Computed values

compound & space group & case & theory & remark & highest optical phonon frequency at Γ [cm-1] \\
\hline
Ti$_6$O & #162 & uniaxial strain ∥ [0001]: +3.6% & GGA-PBEsol & without LO-TO splitting & 501 \\